Crystal	Symmetry	System	Method	Remark	Result
Mo₃Ga₂B₄	Immm, orthorhombic	-	r2SCAN	-	net magnetization 0.0 Bohr magnetons per atom
Sr₃SnSe₄	P4/mmm, tetragonal	electrons as charge carriers	r2SCAN + spin-orbit coupling	The undoped crystal's own electrons and holes change the coefficient by 10 μV/K or more up to 10¹⁸ per cm³ at 900 K, and the second set's often at heavier doping and lower temperature too. Those values hang on the gap, and on giving electrons and holes the same relaxation time. r2SCAN usually makes a gap too narrow. HSE06 gives these bands a gap of 0.96 eV	maximum PF/τ at 300 K 8.4 ×10¹⁰ W/(m K² s); maximum PF/τ at 600 K 21 ×10¹⁰ W/(m K² s); maximum PF/τ at 900 K 45 ×10¹⁰ W/(m K² s)
CuZn2(PO4)2	P-1	-	r2SCAN	-	average phonon frequency of the Cu atoms 208 cm-1; average phonon frequency of the Zn atoms 175 cm-1; average phonon frequency of the P atoms 637 cm-1; average phonon frequency of the O atoms 524 cm-1
InAl₃Sb₄	P4̄3m, cubic	O on the Sb site	r2SCAN+rVV10 with HSE06 band edges	-	FWHM at 300 K of the luminescence from electron capture by a centre of charge +1 0.35 eV
Sr2Pd3CuAl4	P-4m2	-	r2SCAN	-	density of states at the Fermi level 0.51 per eV per atom
Zr3Rh2IrZn3	P-62m	-	r2SCAN	-	distance between the nearest iridium and zinc atoms 2.57 Å; distance between the nearest rhodium and zinc atoms 2.64 Å; distance between the nearest zirconium and rhodium atoms 2.78 Å
MgZn₃S₄	Pm, monoclinic	-	r2SCAN	signs depend on the cell's orientation	r31 -0.64 pm/V; r53 -0.59 pm/V; r13 0.03 pm/V; r51 0.01 pm/V
non-crystalline Hf₃₃.₃₃O₆₆.₆₇	-	N interstitial	HSE06	this method missed its lab check; a learned potential made the glass; only 2 of 6 sites gave a value	σ[ε_vert(+1→0) − E_VBM] over sites 0.17 eV
SrGa₄O₇	C2/c, monoclinic	temp. 300 K	r2SCAN	-	phonon thermal conductivity along the a axis 4.4 W m⁻¹ K⁻¹; lattice contribution to the b-axis thermal conductivity 3.8 W m⁻¹ K⁻¹; κ_L along c 6.3 W m⁻¹ K⁻¹
W₂RhIr	Pmm2, orthorhombic	-	r2SCAN	-	average volume per atom 15 A^3/atom
CrMnIr₂	P4/mmm, tetragonal	-	PBEsol	-	resistivity at 300 K with current parallel to a 13 μΩ-cm; resistivity parallel to c at 300 K 16 μΩ-cm
CaGeBr₄	C2, monoclinic	-	r2SCAN+rVV10	-	convex hull distance ΔE_hull 7 meV atom⁻¹; E_coh per atom 3.46 eV per atom; density 3.86 g/cm³
KNaCuCl₃	Cmcm, orthorhombic	-	HSE06	-	computed E_g 4.1 eV
CaLuO(BO3)	Pnma	-	r2SCAN shifted to the HSE06 gap	-	absorption threshold for vertical transitions at α = 1 μm⁻¹ 6.24 eV; computed energy difference ΔE (absorption onset minus band gap) 0.15 eV; absorption threshold for vertical transitions at α = 10 μm⁻¹ 7.77 eV; coefficient of direct absorption for 589 nm light 0.00 per μm; ideal solar cell efficiency for a 0.5 μm thick absorber with direct absorption only 0.0 %
sinoite (disilicon dinitride oxide)	-	Ti on the Si site	DD-RSH-CAM	-	full width at half maximum of the emission band at 300 K for hole capture at charge -1 0.82 eV
antimony tetroxide	Pna2₁, orthorhombic	-	r2SCAN	-	conduction-band Fröhlich electron–phonon coupling constant 2.36; electron-polaron binding energy E_b 152 meV; polaron mass for electrons 1.4 m_0; Fröhlich polaron coupling constant for holes 3.97; binding energy E_pol of a hole polaron 262 meV
copper(II) chromate	C2/c, monoclinic	-	r2SCAN+U	-	density 4.08 g/cm³; energy above the convex hull of competing phases -40 meV atom⁻¹
Ti₆BiN	R3̄m, rhombohedral	-	r2SCAN	-	V_zz(Ti) -4.61 ×10²¹ V/m²; EFG asymmetry (Ti) 0.95; Ti quadrupolar coupling magnitude 27.5 MHz; Ti NQR frequency ν_NQR (highest line) 5.32 MHz; V_zz(Bi) 19.7 ×10²¹ V/m²; EFG asymmetry (Bi) 0.00
Y2Pt3GaSi4	P-4m2	-	r2SCAN	-	400–700 nm absorption cross section per volume of a sphere in water in the small-particle limit 15 μm²/μm³; 700–1350 nm absorption cross section per volume of a sphere in water in the small-particle limit 7.6 μm²/μm³
SrCo₄As₁₂	Im3̄, cubic	-	HSE06	-	computed bandgap E_g for a single spin orientation 0.84 eV
KNaNdTaO5	P4/nmm	-	r2SCAN	-	effective mass of electrons 0.91 m_0
LaGdNi₄In₂	Pmm2, orthorhombic	-	r2SCAN	-	n(In 5p) per atom summed over filled states 2.2; E_F-referenced center of mass of the occupied In 5p partial DOS -2.59 eV
BaRu2Si2	I4/mmm	-	r2SCAN	-	V_zz(Ba) -16.6 ×10²¹ V/m²; EFG asymmetry (Ba) 0.00; Ba quadrupolar coupling magnitude 94.9 MHz; Ba NQR frequency ν_NQR (highest line) 47.4 MHz; V_zz(Ru) 8.93 ×10²¹ V/m²; EFG asymmetry (Ru) 0.00
AgMg₅Se₆	C2/m, monoclinic	-	r2SCAN	-	400–700 nm absorption cross section per volume of a sphere in water in the small-particle limit 2.4 μm²/μm³; 700–1350 nm absorption cross section per volume of a sphere in water in the small-particle limit 11 μm²/μm³
C₆H₂₀N₂S₆	P2/c, monoclinic	-	r2SCAN+rVV10	-	average atomic basin volume of carbon from Bader analysis 9.3 Å3; average atomic basin volume of hydrogen from Bader analysis 6.0 Å3; average atomic basin volume of nitrogen from Bader analysis 8.8 Å3; average atomic basin volume of sulfur from Bader analysis 29.0 Å3
PbPtCrO₆	P3̄1c, trigonal	-	r2SCAN	-	conduction-band effective mass parallel to the ab plane 8.3 m_0; c-axis electron effective mass 3.1 m_0
BaMg₂InSi	I4mm, tetragonal	-	r2SCAN	-	n(Ba 5p) per atom summed over filled states 6.0; E_F-referenced center of mass of the occupied Ba 5p partial DOS -13.82 eV; n(In 5s) per atom summed over filled states 1.5; E_F-referenced center of mass of the occupied In 5s partial DOS -5.71 eV; n(In 5p) per atom summed over filled states 3.3; E_F-referenced center of mass of the occupied In 5p partial DOS -1.85 eV
CoRh₂Ga₄	R3̄m, rhombohedral	-	r2SCAN	-	B_0 157 GPa
Ta₆NiAu	Pm3̄, cubic	-	r2SCAN	-	reflectivity for light of wavelength 450 nm 65 %; reflectivity for light of wavelength 550 nm 66 %; reflectivity for light of wavelength 633 nm 62 %; reflectivity for light of wavelength 650 nm 62 %
ScNi₂Ga	P6₃/mmc, hexagonal	-	r2SCAN	-	energy width ΔE of the hyperbolic window 0.00 eV; interband ε_2 averaged over 800–2500 nm 27
TaNb₃V₄O₂₀	Pm, monoclinic	-	r2SCAN	-	distance between the nearest vanadium and oxygen atoms 1.68 Å; distance between the nearest niobium and oxygen atoms 1.89 Å; distance between the nearest tantalum and oxygen atoms 1.92 Å
CdMoTeO6	P-421m	F on O's site, site 4e at 0.18 0.68 0.43	r2SCAN+rVV10 with HSE06 band edges	further charges may be stable	ZPL energy for hole capture by the 0 charge state 2.96 eV; reorganization energy for hole capture by the q = 0 defect 1.03 eV; avg. phonon energy (h⁺ capture at q = 0) 64 meV; lower-bound Huang-Rhys factor for capture of a hole by the defect with charge 0 16.0; classical NMP hole-capture barrier (initial charge state 0) 0.91 eV; free-to-bound emission peak (radiative hole capture, initial q = 0) 1.93 eV